Calculated properties

L12 trinickel aluminide by PBEsol → net magnetic moment per formula unit 0.68 μB
Mg2FeH6 (space group Fm-3m) by r2SCAN → net magnetic moment per formula unit 0.00 μB
AuSbF2 (space group P1) by r²SCAN+rVV10 → net magnetic moment per formula unit 0.00 μB
Mn3SnO8 (space group P6_3mc) by PBE+U → net magnetic moment per formula unit 9.0 μB
Fe2AlB2 (space group Cmmm) by PBEsol → net magnetic moment per formula unit 2.36 μB
MgCd2CoO4 (space group R3m) by HSE06 (remark: not the ground state) → net magnetic moment per formula unit 3.00 μB
CrMoPd8 (space group P4/m) by r²SCAN+rVV10 (remark: not the ground state) → net magnetic moment per formula unit 3.08 μB
KSn2S4 (space group R-3m) by r²SCAN+rVV10 → net magnetic moment per formula unit 0.00 μB